Calculated properties

| crystal | space group | functional | density of states at the Fermi level [per eV per atom] |
|---|---|---|---|
| Ag7Zn2GaSn2 | Cmmm | r2SCAN | 0.32 |
| Ga3Al5 | Cmmm | r2SCAN | 0.37 |
| Zn2Al | P-3m1 | r2SCAN | 0.24 |
| LaY3Ni8 | R3m | r2SCAN | 0.37 |
| ReIr3 | P63/mmc | r2SCAN | 0.85 |
| Sc6Ni5Pt | Cmmm | r2SCAN | 0.64 |
| Pd3AgBi | P21/m | r2SCAN | 0.43 |
| NiPd3Cu4 | Immm | r2SCAN | 0.63 |
| Ca7Sb3N2 | Cmmm | r2SCAN | 0.35 |
| TaAl3 | I4/mmm | r2SCAN | 0.35 |
| Au6InSb | P4/mmm | r2SCAN | 0.33 |
| Sc10RuZn3 | P63/mmc | r2SCAN | 0.71 |
| Y10C3Bi4 | I4/mmm | r2SCAN+rVV10 | 0.61 |
| Y6Ge2AsS3 | C2/m | r2SCAN | 0.17 |
| ZrMoAl6 | P4/mmm | r2SCAN | 0.29 |
| AuInAl | P4/nmm | r2SCAN | 0.28 |